Computed values

crystal & space group & observed & theory & result \\
\hline
B2 TiRu & Pm$\bar{3}$m, cubic & a = 3.06 Å (CsCl type) & HSE06 hybrid DFT & lattice constant a 3.055 Å \\
Pb$_6$S$_2$Se$_3$Te & P$\bar{3}$m1, trigonal & - & r2SCAN meta-GGA & lattice constant a 4.362 Å; lattice constant c 21.37 Å \\